- erbium monosilicide (ErSi) (Cmcm, No. 63): PBEsol, quasi-harmonic to first order, at constant pressure C_p at 300 K (PBEsol) 47.0 J/(mol K)
- SrPdH3 (Pm-3m): PBEsol, quasi-harmonic to first order, at constant pressure C_p at 300 K (PBEsol) 76.0 J/(mol K)